Q: What does HSE06 give for Ba1 Bi1 Na1 O6 Ti1 (F-43m, #216)?
A: The unit-cell volume (Z = 4) is 523.7 Å³ and the volume per atom is 13.09 Å³.

Q: What does r2SCAN+rVV10 give for cubic BAs (F-43m, cubic)?
A: The unit-cell volume is 108.9 Å³ and the number of atoms in the cell is 8.

Task: estimate the r2SCAN+rVV10 result for Li$_3$SrAlO$_4$ (P-1, triclinic).
Answer: unit-cell volume (Z = 4) 383.4 Å³

Task: estimate the HSE06 result for SrLa2PbO6 (R-3).
Answer: unit-cell volume (hexagonal axes, 30 atoms) 499.2 Å³ and volume per atom 16.64 Å³